## LiCuHfS3 (Cmc21, #36)
r2SCAN results
density: 5.12 g/cm³
energy above competing phases: 9 meV/atom
cohesive energy: 4.82 eV/atom